Calculated properties

HSE06 gives monoclinic SmMoO4F [P21/c] (remark: 4f levels left out) a calculated bandgap energy of 5.33 eV.

r²SCAN+rVV10 gives CrB4(100) grown on Sc5Si3(10-10) a work of separation W_sep of 4.96 J/m2, a minimum atom–atom distance between film and substrate of 2.35 angstrom and a contact potential difference (CPD) of 0.57 eV.

HSE06 predicts that hexagonal Cs3Cr2Br9(10-11) surface [P63/mmc] (Br termination above Cs, from the bulk band edges) has a surface EA of 3.65 eV.

Experiment gives V2O5 (Pmmn) a bulk modulus of 50 GPa. r²SCAN+rVV10 predicts that gamma′-V2O5 [Pnma] has a B_0 of 37 GPa.